Calculations on rhombohedral Tb7MnBr12 (R-3, #148) with r2SCAN+rVV10 yield a Tb–Mn nearest-neighbor distance of 2.64 angstrom and a Tb–Br nearest-neighbor distance of 2.82 angstrom.